Calculated properties

[DFT-r2SCAN] Ba2Zn7F18 (No. 2): mean Bader basin volume (Ba) = 23.3 Å³, mean Bader basin volume (Zn) = 8.5 Å³, mean Bader basin volume (F) = 13.0 Å³
[r2SCAN+rVV10] KTl3Np2Te6 (No. 12): mean Bader basin volume (K) = 22.1 Å³, mean Bader basin volume (Tl) = 31.4 Å³, mean Bader basin volume (Np) = 23.5 Å³, mean Bader basin volume (Te) = 44.2 Å³
[DFT-r2SCAN] AgPdGaF6 (P42nm): mean Bader basin volume (Ag) = 18.6 Å³, mean Bader basin volume (Pd) = 15.6 Å³, mean Bader basin volume (Ga) = 6.6 Å³, mean Bader basin volume (F) = 13.8 Å³
[DFT-r2SCAN] Mg2AgZn16 (No. 160): mean Bader basin volume (Mg) = 7.2 Å³, mean Bader basin volume (Ag) = 20.0 Å³, mean Bader basin volume (Zn) = 16.1 Å³
[DFT-r2SCAN] TmNiAl (No. 189): mean Bader basin volume (Tm) = 15.4 Å³, mean Bader basin volume (Ni) = 22.8 Å³, mean Bader basin volume (Al) = 13.6 Å³
[DFT-r2SCAN] Na5CaTaP4 (Cc): mean Bader basin volume (Na) = 10.6 Å³, mean Bader basin volume (Ca) = 14.8 Å³, mean Bader basin volume (Ta) = 16.2 Å³, mean Bader basin volume (P) = 44.5 Å³
[DFT-r2SCAN] CuAuSn (No. 139): mean Bader basin volume (Cu) = 12.3 Å³, mean Bader basin volume (Au) = 22.1 Å³, mean Bader basin volume (Sn) = 19.7 Å³
[DFT-r2SCAN] Li3Mn2PaSe6 (No. 12): mean Bader basin volume (Li) = 3.9 Å³, mean Bader basin volume (Mn) = 12.6 Å³, mean Bader basin volume (Pa) = 19.4 Å³, mean Bader basin volume (Se) = 32.9 Å³
[r2SCAN+rVV10] C2H8I2N4S2 (C2/c): mean Bader basin volume (C) = 6.5 Å³, mean Bader basin volume (H) = 3.4 Å³, mean Bader basin volume (N) = 15.7 Å³, mean Bader basin volume (S) = 27.2 Å³, mean Bader basin volume (I) = 46.7 Å³
[r2SCAN+rVV10] LiAgCaBr4 (Imma): mean Bader basin volume (Li) = 3.9 Å³, mean Bader basin volume (Ag) = 24.5 Å³, mean Bader basin volume (Ca) = 13.6 Å³, mean Bader basin volume (Br) = 37.8 Å³
[DFT-r2SCAN] LaSc2O4 (No. 63): mean Bader basin volume (La) = 17.7 Å³, mean Bader basin volume (Sc) = 9.0 Å³, mean Bader basin volume (O) = 13.3 Å³
[DFT-r2SCAN] Ni4AuZn3 (No. 51): mean Bader basin volume (Ni) = 11.6 Å³, mean Bader basin volume (Au) = 17.7 Å³, mean Bader basin volume (Zn) = 11.2 Å³
[r2SCAN+rVV10] Cs3Cd2Cl4F3 (No. 44): mean Bader basin volume (Cs) = 35.7 Å³, mean Bader basin volume (Cd) = 15.1 Å³, mean Bader basin volume (Cl) = 30.5 Å³, mean Bader basin volume (F) = 16.9 Å³
[DFT-r2SCAN] Ca3RuO6 (R-3): mean Bader basin volume (Ca) = 12.0 Å³, mean Bader basin volume (Ru) = 9.4 Å³, mean Bader basin volume (O) = 15.2 Å³
[DFT-r2SCAN] Pu2C3-type lanthanum sesquicarbide: mean Bader basin volume (La) = 21.9 Å³, mean Bader basin volume (C) = 14.1 Å³
[DFT-r2SCAN] Cu2HfTeSeS (No. 12): mean Bader basin volume (Cu) = 14.2 Å³, mean Bader basin volume (Hf) = 13.7 Å³, mean Bader basin volume (Te) = 32.4 Å³, mean Bader basin volume (Se) = 32.3 Å³, mean Bader basin volume (S) = 28.3 Å³